| Crystal | Symmetry | Method | Remark | Total magnetic moment per formula unit [μB] |
|---|---|---|---|---|
| VSnSe₃Te | Cm, No. 8 | OFR2 | another spin order may be lower | 1.33 |
| CrOsO₄ | Pnc2, No. 30 | r2SCAN+U | - | 0.00 |
| SrPr4Pt5 | Cmcm | r2SCAN+rVV10 | 4f moments left out | 0.00 |
| BeAl2O4 | P-3m1 | HSE06 hybrid DFT | - | 0.00 |
| Ca(H₂SO₄)(SO₄)·H₂O | P1̄, No. 2 | r2SCAN+rVV10 | - | 0.00 |
| Cu2MnAl Heusler alloy | Fm-3m | rev-vdW-DF2 | - | 3.46 |
| Ni₃NCl₂I | Pm, No. 6 | r2SCAN meta-GGA | doubtful | 0.00 |
| Th₂MnSi₃ | P6/mmm, No. 191 | r2SCAN meta-GGA | - | 2.55 |
| L10 NiPd | P4/mmm, No. 123 | GGA-PBE | - | 1.11 |
| NaRhGeO₄ | P6̄, No. 174 | r2SCANh | - | 0.00 |
| HfRh₃B | Pm3̄m, No. 221 | r2SCAN meta-GGA | - | 0.00 |
| Mn5AgAs2 | Pmmn | r2SCAN+rVV10 | - | 0.89 |